DFT results

hexagonal Zr(0001)/cubic Ca$_3$SnO(110) was studied in r2SCAN+rVV10 with HSE06 band edges (remark: this method failed a lab check: a barrier's change between two metals on one substrate), where its electron barrier height equals 0.430 eV and its hole barrier height equals -0.189 eV.
H-terminated diamond(110) covered by YCu$_2$ was studied in r²SCAN, where its interface energy equals 0.34 J/m^2.